Simulation summary

compound, symmetry, method, result
AgBaLaSeTe2, "Cmcm, orthorhombic", r2SCAN and r2SCAN+rVV10, high-frequency dielectric constant ε_∞ 7.37; ionic dielectric constant ε_ion 6.91; refraction index 2.71; birefringence δ 0.082; sub-bandgap reflectance 0.213; optical polarizability 31.0 Å³ per formula unit
LaYS3 (lanthanum yttrium sulfide), "Pnma, orthorhombic", HSE06, high-frequency dielectric constant ε_∞ 5.89; refraction index 2.43; birefringence δ 0.072; sub-bandgap reflectance 0.173; optical polarizability 18.5 Å³ per formula unit
BaNaS3Sb, "P2_1/c, monoclinic", HSE06, high-frequency dielectric constant ε_∞ 5.01; refraction index 2.24; birefringence δ 0.144; sub-bandgap reflectance 0.146; optical polarizability 22.1 Å³ per formula unit
Na2SeO3, P21/c, r2SCAN, high-frequency dielectric constant ε_∞ 2.76; ionic dielectric constant ε_ion 3.67; refraction index 1.66; birefringence δ 0.103; sub-bandgap reflectance 0.062; optical polarizability 7.27 Å³ per formula unit
Sr2TmBiO6 (strontium thulium bismuth oxide), "P2_1/c, monoclinic", r2SCANh, high-frequency dielectric constant ε_∞ 3.95; minimum optical phonon frequency at q = 0 81 cm^-1; top of the phonon spectrum at Γ with the LO–TO correction applied 700 cm^-1
CrTiVO6, P42nm, HSE06, high-frequency dielectric constant ε_∞ 7.39; refraction index 2.72; birefringence δ 0.190; sub-bandgap reflectance 0.214; optical polarizability 14.6 Å³ per formula unit
Ba3Fe3O14SbSi2, "P321, trigonal", "HSE06, on the structure from r2SCAN+U", high-frequency dielectric constant ε_∞ 3.43
AlO6ScTe, "P-31c, trigonal", r2SCAN, high-frequency dielectric constant ε_∞ 3.81; ionic dielectric constant ε_ion 9.56; refraction index 1.95; birefringence δ 0.046; sub-bandgap reflectance 0.104; optical polarizability 11.2 Å³ per formula unit